r²SCAN+rVV10 gives TaFeTe3 [P2_1/m] a dE_g/dP of -40.0 meV/GPa, a theoretical dE_g/d ln V of 1.00 eV, a theoretical volume deformation potential of the minimum direct band gap of 1.18 eV, a logarithmic volume derivative of the magnetic moment of 0.47 and a bulk modulus of elasticity of 25.1 GPa.
r2SCAN predicts that CuPS3 [P42/mnm] (at 2 GPa) has a lowest optical phonon frequency at Γ (imaginary shown as negative) of 44.68 1/cm, a mean clamped-ion dielectric constant of 6.854 and a directionally averaged long-wavelength refractive index of 2.618.
r2SCAN predicts that Cu2Pd3Mn [P-3m1] has a modulus of rigidity (G) of 51.1 GPa, a tensile modulus of 139 GPa, a Poisson ratio of 0.36, a density of 10.1 g/cm^3, a bulk modulus of elasticity of 162 GPa and an A^U of 4.2.
PBEsol predicts that Zn2SnGeAs4 [I-4] has a ΔEf of -0.13 eV/atom.
r2SCAN predicts that an electron trapped by its own lattice distortion in Li2Rb2SiO4 [P-1] (remark: no self-trapped carrier was found) has a stabilisation energy of the self-trapped state of 0.00 eV.
r²SCAN with HSE06 band edges gives Ca on Ag's site in AgNO3 [R3c] (in equilibrium with the phases into which the crystal would decompose) (remark: further charges may be stable) a defect formation energy of the +1 charge state for EF at the valence band edge of -0.73 eV.
r2SCAN predicts that Al6C3N2 [R-3m] has an average net Bader charge per Al atom of 2.41 e, an average net Bader charge per C atom of -3.17 e and an average net Bader charge per N atom of -2.47 e.
r2SCAN gives the NbZr–zirconia interface (remark: a learned potential made the glass) a Φm of the separated electrode of 3.513 eV and an unrelaxed Wad of 4.067 J/m2.
r2SCAN gives In3Rh2 [Immm] a lightness (L*) of 72, an a* coordinate in CIELAB color space of 5, a b* (CIELAB color) of 5 and a chroma C* of 7.
r2SCAN gives TaMn2 [P63/mmc] an rms displacement of Ta along c at 298 K of 0.056 angstrom, an rms thermal displacement of Ta atoms normal to the c axis at 298 K of 0.060 angstrom, an rms displacement of Mn along c at 298 K of 0.068 angstrom and an rms thermal displacement of Mn atoms normal to the c axis at 298 K of 0.061 angstrom.
HSE06 predicts that Sc2O2S [P-3m1] has a theoretical energy band gap of 3.17 eV.
derived from HSE06+D3, and from the Bethe-Salpeter equation (on r²SCAN's bands, from G0W0's gap), with any spin-orbit correction predicts that C6H5ON2Cl [P21/c] has an optical gap (first bright exciton, SOC-corrected) of 4.93 eV.
Meep, on r²SCAN with the gap of HSE06 predicts that Ba8Ti3Nb4O24 [P3m1] has a metalens zone efficiency at 532 nm of 39.9 %.
r2SCAN gives Al2AgFe [P4/mmm] a 3d orbital population per Fe atom (occupied states) of 7.1, an occupied Fe 3d band center relative to the Fermi level of -2.03 eV, a 4d orbital population per Ag atom (occupied states) of 9.7, an occupied Ag 4d band center relative to the Fermi level of -6.17 eV, a 3p orbital population per Al atom (occupied states) of 2.4 and an occupied Al 3p band center relative to the Fermi level of -4.30 eV.
r2SCAN gives SrB2Se4 [Cc] an elastic constant C11 of 43.5 GPa, an elastic constant C12 of 23.2 GPa, an elastic constant C13 of 20.0 GPa, an elastic constant C22 of 45.5 GPa, an elastic constant C23 of 24.0 GPa and an elastic constant C33 of 72.6 GPa.
r2SCAN predicts that AlSiP [P3m1] (-4.5% uniaxial strain along [0001], other dimensions held) has a mean distance to the closest neighbouring atom of 2.291 angstrom, a shortest Al–X distance (X in the first shell) of 2.291 angstrom and a largest Al–ligand distance in the first coordination shell of 2.395 angstrom.
r²SCAN shifted to the HSE06 gap predicts that TaAmBa2O6 [C2/m] has a refractive index extrapolated to infinite wavelength of 2.02, an ε∞ of 4.08, a refractive index at a wavelength of 589 nm of 2.07, a zero-frequency electronic birefringence Δn(0) of 0.048, a birefringence (λ = 589 nm) of 0.067 and an Abbe no. of 20.
PBEsol with spin–orbit coupling predicts that BiAg3Se4 [I-42m] has a temperature coefficient of resistance (TCR) at 300 K of 0.34 % per K, a 77 K resistivity of 28 micro-ohm cm, a resistivity of a 8 nm nanowire along the most favorable of the three axes at 300 K of 140 micro-ohm cm, a current-weighted MFP at 300 K of 2.7 nm, a Drude relaxation time at 300 K of 7.1 fs and an electron thermal conductivity ke at 300 K (WF law) of 5.9 W/(m K).
r2SCAN gives LaNi2GaSn [P4/nmm] a Ga quadrupolar coupling magnitude of 1.84 MHz, a position of the highest-frequency peak in the gallium NQR spectrum of 0.918 MHz, a tin electric field gradient (Vzz) of 2.69 ×10²¹ V/m² and an EFG asymmetry (Sn) of 0.00.
r²SCAN+U gives Cr2AgNa2O8 [P-1] a ΔEf of -1.62 eV/atom.
r²SCAN+rVV10 with HSE06 band edges predicts that Li on Cd's site in AgCuCdGeSe4 [I-4] (in the growth that favours it most) has an E_form (EF at midgap) of 0.35 eV.
r2SCAN predicts that zinc(II) sulfide (ZnS) [P3m1] (remark: signs depend on the cell's orientation) has a piezoelectric strain coefficient d15 of -2.2 pC/N, a piezoelectric strain coefficient d22 of -0.8 pC/N, a piezoelectric strain coefficient d31 of -0.9 pC/N and a piezoelectric strain coefficient d33 of 1.6 pC/N.
r²SCAN+rVV10 predicts that palmierite-type Ba3P2O8 (0001) covered by cubic silicon (110) has a work of separation W_sep of 0.226 J/m2, a shortest interfacial contact distance of 3.55 angstrom and an interface dipole (ID) of 0.811 eV.
r2SCAN predicts that the (010) face of AlGa4InSb6 [Cm] (19.6 Å film) has a CBM depth below vacuum of 3.83 eV.